DFT results

We ran r²SCAN on trigonal Zr₂N in P3̄m1 and found that its volume dependence of the magnetic moment, ∂ln m/∂ln V is -2.32 and its bulk modulus B is 160 GPa.
We ran r2SCAN + spin-orbit coupling on holes in Sr2PN3 in Cmce and found that its peak τ-scaled power factor σS²/τ at room temperature is 10 ×10¹⁰ W/(m K² s), its peak τ-scaled power factor σS²/τ at 600 K is 25 ×10¹⁰ W/(m K² s) and its peak τ-scaled power factor σS²/τ at 900 K is 37 ×10¹⁰ W/(m K² s).
We ran r2SCAN+U on triclinic Li₄MnTiW₂O₁₂ in P1 and found that its separation of the two highest valence bands in the VBM spin channel is 0.01 eV.
When trigonal Hf₃C₂N in P3̄m1 (spin-orbit: if heavy) is calculated with Ziman's formula (on r2SCAN's electron-phonon coupling, with PBEsol's spin-orbit correction), the relative increase in electron-phonon resistivity with temperature at room temperature in r²SCAN (spin-orbit correction included, if any) is 0.480 % per K.
When HfIrGa5 in P4/mmm is calculated with GGA-PBEsol, the C33 is 201.1 GPa, the C44 is 50.34 GPa, the polycrystalline Poisson's ratio ν (Hill average) is 0.328, the vL (polycrystal) is 4.314 km s⁻¹, the transverse sound velocity vt of the polycrystalline aggregate is 2.182 km s⁻¹ and the Debye temperature derived from elastic moduli is 285.0 K.
When monoclinic Cu₃Nb(PO₄)₄ in Pm is calculated with r²SCAN, the elastic constant C44 is 43.1 GPa, the elastic constant C55 is 40.1 GPa, the elastic constant C66 is 20.9 GPa, the elastic constant C15 is 1.3 GPa, the elastic constant C25 is 3.6 GPa and the elastic constant C35 is 9.4 GPa.
We ran r2SCAN+rVV10 with HSE06 band edges on a Se-on-In antisite defect in orthorhombic lithium indium selenide in Pna2₁ (at the defect's most favorable μ limit) and found that its formation energy E_f of the defect with charge +2 for a Fermi level at the top of the valence band is 0.77 eV, its formation energy E_f of the defect with charge +1 for a Fermi level at the top of the valence band is 0.56 eV, its formation energy E_f of the defect with charge 0 for a Fermi level at the top of the valence band is 1.61 eV, its formation energy E_f of the defect with charge -1 for a Fermi level at the top of the valence band is 3.05 eV, its formation energy E_f of the defect with charge -2 for a Fermi level at the top of the valence band is 5.72 eV and its formation energy E_f of the defect with charge -3 for a Fermi level at the top of the valence band is 8.16 eV.
We ran r2SCAN+rVV10 on amorphous (HfO₂)₀.₇₀₁(Ta₂O₅)₀.₂₉₉ (remark: a learned potential made the glass; this method failed its lab check; its conductivities tend to be low) and found that its κAF at 100 K is 0.393 W/m·K, its κAF at 150 K is 0.539 W/m·K, its κAF at 200 K is 0.651 W/m·K, its κAF at 250 K is 0.735 W/m·K, its κAF at 400 K is 0.877 W/m·K and its κAF at 500 K is 0.923 W/m·K.
We ran PET-MAD-S 1.6 (machine-learned potential) on AuAg4 in I4/mmm and found that its formation energy per atom is 0.0 eV atom⁻¹.
We ran r²SCAN on tetragonal TaNbPt₁₄ in P4/mmm and found that its reflectivity at 450 nm is 62 %, its reflectivity at 550 nm is 67 %, its reflectivity at 633 nm is 69 % and its reflectivity at 650 nm is 69 %.
When rhombohedral zinc cyanamide in R3̄m (T = 300 K) is calculated with r²SCAN, the cubic anharmonic force as a percentage of the harmonic force at classical thermal displacements is 16, the four-phonon share of heat-carrying phonon scattering in per cent is 18 and the percentage of κ_lat carried by phonon coherences is 11.
When tetragonal Zn₃TeN₄ in I4̄2m is calculated with GGA-PBEsol, the average volume per atom is 12 Å3/atom.
When orthorhombic ZnFeF₄ in Cmmm is calculated with HSE06, the ε∞ is 2.34, the n is 1.53, the birefringence δ is 0.028, the reflectance in the transparent region below the gap is 0.044 and the electronic polarizability is 5.25 Å³ per formula unit.
We ran r2SCAN+rVV10 on CdSnSbAs in Cc and found that its B0 is 51 GPa.
When trigonal germanium monosulfide in P3m1 (T = 300 K) is calculated with r2SCAN+rVV10, the frequency at which the normalised accumulated lattice thermal conductivity reaches 50% is 62 cm-1 and the frequency at which the normalised accumulated lattice thermal conductivity reaches 90% is 108 cm-1.
We ran r2SCAN+rVV10 on triclinic C₂₆H₁₄Cl₂N₂O₄ in P1̄ and found that its per-atom electron population of the occupied N(2p) states is 3.0, its normalized first moment of the occupied N 2p projected density of states about the VBM is -7.11 eV, its per-atom electron population of the occupied Cl(3p) states is 5.1 and its normalized first moment of the occupied Cl 3p projected density of states about the VBM is -3.73 eV.